Calculated properties

Q: What does r2SCAN give for a random mixed crystal of ScS$_{0.233}$As$_{0.767}$ [Fm$\bar{3}$m, no. 225]?
A: The enthalpy of formation is -1.74 eV atom⁻¹.

Q: What does r2SCAN give for CsF$_8$Hg$_2$Na [P$\bar{1}$, no. 2]?
A: The enthalpy of formation is -1.88 eV atom⁻¹.